Calculated properties

With r²SCAN, we obtain for cubic Laves phase LuAl2 (Fd-3m) a V/N of 19 Å^3/atom.